Within DFT (r2SCAN), BaVO3 in Pm-3m is found to have a conventional cell volume of 60.95 Å³, a number of formula units Z of 1 and a volume per atom of 12.19 Å³.

palladium selenate in #15 was studied in r2SCAN+rVV10, where its volume of the unit cell equals 338.2 Å³ and its number of formula units Z equals 4.

InGa₂I₃ in #139 was studied in r2SCAN+rVV10, where its unit cell volume (Z = 2) equals 439.4 Å³ and its volume per atom equals 36.62 Å³.

Within rSCAN, TiCo₂Al in #123 is found to have a volume of the conventional unit cell (4 atoms) of 48.94 Å³ and a volume per atom of 12.24 Å³.

orthorhombic perovskite terbium scandate was studied in DFT (r2SCAN), where its unit cell volume (20 atoms) equals 246.0 Å³.

Within rev-vdW-DF2, ZrWS4 in P-6m2 is found to have a unit cell volume (Z = 1) of 120.1 Å³ and a volume per atom of 20.02 Å³.

Within DFT (r2SCAN), CoAlF6 in R-3 is found to have a unit cell volume (hexagonal axes, Z = 3) of 270.3 Å³.

Sr₂Sn₃O₈ in #12 was studied in MACE-MPA-0 (machine-learned potential), where its unit cell volume equals 401.2 Å³, its number of atoms in the cell equals 26 and its volume per atom equals 15.43 Å³.

Within r2SCAN+rVV10, GdSbF₆ in #146 is found to have a unit cell volume (hexagonal axes) of 313.2 Å³ and a number of formula units Z of 3.

Ta₃Nb₂VN₆ in #143 was studied in DFT (r2SCAN), where its unit-cell volume (12 atoms) equals 132.7 Å³.

HgSiO₂ in #227 was studied in hybrid DFT (HSE06), where its volume of the conventional unit cell (32 atoms) equals 437.4 Å³.

GaInPAs in Ima2 was studied in DFT (r2SCAN), where its unit cell volume equals 774.7 Å³ and its number of atoms in the cell equals 32.